DFT results

Ra3CeNiO6 (No. 167) by r²SCAN → formation energy -2.68 eV per atom
TbNbO4 (No. 12) by r²SCAN → formation energy -3.23 eV per atom
Ca3Ag4Pb2 (No. 187) by r²SCAN → formation energy -0.39 eV per atom
AgHg (No. 187) by r²SCAN → formation energy 0.05 eV per atom
AuCl2 (No. 2) by rev-vdW-DF2 → formation energy -0.37 eV per atom
CsInSiS4 (P4/nbm) by r2SCAN+rVV10 → formation energy -1.01 eV per atom
TiNb3 (P4/mmm) by PBE → formation energy 0.04 eV per atom
BaB2H2 (P-3m1) by MACE-MPA-0 (machine-learned potential) → formation energy 0.09 eV per atom